{"formula": "Na2CaHfTe4", "sg": "P2/m", "case": "-0.8% biaxial strain in the (001) plane", "xc": "HSE06", "maximum distance from Te to its first-shell neighbors [Å]": 3.339, "strain perpendicular to the (001) plane [%]": 0.593}